tetragonal TaZn (P4/mmm, tetragonal) / r2SCAN / E_above_hull 100 meV per atom / cohesive energy of the solid 4.76 eV/atom / DOS at the Fermi level 0.60 per eV per atom / bare electronic specific heat coefficient γ 2.84 mJ/(mol K²) / mass density 12.81 g/cm^3 / formation energy with SOC -0.045 eV/atom
HfZr2NiPd3As4 (Pm) / r2SCAN / E_above_hull 19 meV per atom / cohesive energy of the solid 5.08 eV/atom / DOS at the Fermi level 0.10 per eV per atom / bare electronic specific heat coefficient γ 2.6 mJ/(mol K²) / mass density 8.86 g/cm^3 / formation energy with SOC -0.877 eV/atom
orthorhombic Y3Ni5Al19 (Cmcm, orthorhombic) / r2SCAN / E_above_hull 7 meV per atom / cohesive energy of the solid 4.38 eV/atom / DOS at the Fermi level 0.26 per eV per atom / bare electronic specific heat coefficient γ 16.2 mJ/(mol K²) / mass density 4.12 g/cm^3
orthorhombic Ca3MgIn (Cmcm, orthorhombic) / r2SCAN / E_above_hull 47 meV per atom / cohesive energy of the solid 2.37 eV/atom / DOS at the Fermi level 0.58 per eV per atom / bare electronic specific heat coefficient γ 6.90 mJ/(mol K²) / mass density 2.70 g/cm^3